DFT results

With r2SCAN+U shifted to the HSE06 gap, we obtain for NiSn3(PO4)4 (Pm) a calculated absorption onset relative to the band gap of 0.80 eV, a photon energy at which the direct absorption coefficient reaches 10 μm⁻¹ of 3.11 eV, a direct absorption coefficient at 589 nm of 0.00 per μm and a η_max of an ideal 0.5 μm thick solar cell (direct transitions only) of 5.5 %. With r2SCAN shifted to the HSE06 gap+SOC, we obtain for AsI3 (P-31m) a calculated absorption onset relative to the band gap of 0.09 eV, a photon energy at which the direct absorption coefficient reaches 10 μm⁻¹ of 2.40 eV, a direct absorption coefficient at 589 nm of 0.00 per μm and a η_max of an ideal 0.5 μm thick solar cell (direct transitions only) of 17.1 %. Calculations on AuI3K (P2_1/c) with r2SCAN+rVV10 shifted to the HSE06 gap yield a calculated absorption onset relative to the band gap of 0.02 eV, a photon energy at which the direct absorption coefficient reaches 10 μm⁻¹ of 0.96 eV and a η_max of an ideal 0.5 μm thick solar cell (direct transitions only) of 27.2 %. With r2SCAN+U shifted to the HSE06 gap, we obtain for GaLi2Mn3O8 (C2/m) a calculated absorption onset relative to the band gap of 0.44 eV, a photon energy at which the direct absorption coefficient reaches 10 μm⁻¹ of 4.33 eV, a direct absorption coefficient at 589 nm of 0.00 per μm and a η_max of an ideal 0.5 μm thick solar cell (direct transitions only) of 6.4 %. With r2SCAN+rVV10 shifted to the HSE06 gap, we obtain for Cu3In3Se8Si (P-4) a calculated absorption onset relative to the band gap of 0.03 eV, a photon energy at which the direct absorption coefficient reaches 10 μm⁻¹ of 2.44 eV, a direct absorption coefficient at 589 nm of 6.4 per μm and a η_max of an ideal 0.5 μm thick solar cell (direct transitions only) of 31.4 %. With r2SCAN shifted to the HSE06 gap, we obtain for C3KN5O4 (P2_1/c) a calculated absorption onset relative to the band gap of 0.09 eV, a photon energy at which the direct absorption coefficient reaches 10 μm⁻¹ of 2.87 eV, a direct absorption coefficient at 589 nm of 0.00 per μm and a η_max of an ideal 0.5 μm thick solar cell (direct transitions only) of 7.8 %. With r2SCAN+rVV10 shifted to the HSE06 gap, we obtain for GeIn2Te4 (I-4) a calculated absorption onset relative to the band gap of 0.62 eV, a photon energy at which the direct absorption coefficient reaches 10 μm⁻¹ of 1.68 eV, a direct absorption coefficient at 589 nm of 21 per μm and a η_max of an ideal 0.5 μm thick solar cell (direct transitions only) of 15.9 %. Calculations on AgK2NaSe2 (Ibam) with r2SCAN+rVV10 shifted to the HSE06 gap yield a calculated absorption onset relative to the band gap of 0.08 eV, a photon energy at which the direct absorption coefficient reaches 10 μm⁻¹ of 3.38 eV, a direct absorption coefficient at 589 nm of 0.00 per μm and a η_max of an ideal 0.5 μm thick solar cell (direct transitions only) of 16.7 %. With r2SCAN+rVV10 shifted to the HSE06 gap, we obtain for S3Sb2 (P-1) a calculated absorption onset relative to the band gap of 0.35 eV, a photon energy at which the direct absorption coefficient reaches 10 μm⁻¹ of 3.00 eV, a direct absorption coefficient at 589 nm of 0.00 per μm and a η_max of an ideal 0.5 μm thick solar cell (direct transitions only) of 6.3 %. Calculations on AlBi2K2Na (Ibam) with r2SCAN shifted to the HSE06 gap+SOC yield a calculated absorption onset relative to the band gap of 0.25 eV, a photon energy at which the direct absorption coefficient reaches 10 μm⁻¹ of 1.58 eV, a direct absorption coefficient at 589 nm of 26 per μm and a η_max of an ideal 0.5 μm thick solar cell (direct transitions only) of 16.4 %. Calculations on PdSe3Sn (C2/m) with r2SCAN+rVV10 shifted to the HSE06 gap yield a calculated absorption onset relative to the band gap of 0.40 eV, a photon energy at which the direct absorption coefficient reaches 10 μm⁻¹ of 2.34 eV, a direct absorption coefficient at 589 nm of 3.0 per μm and a η_max of an ideal 0.5 μm thick solar cell (direct transitions only) of 19.3 %. With r2SCAN+U shifted to the HSE06 gap, we obtain for MnMoO6Sr2 (P1) a calculated absorption onset relative to the band gap of 0.54 eV, a photon energy at which the direct absorption coefficient reaches 10 μm⁻¹ of 1.56 eV, a direct absorption coefficient at 589 nm of 23 per μm and a η_max of an ideal 0.5 μm thick solar cell (direct transitions only) of 18.8 %.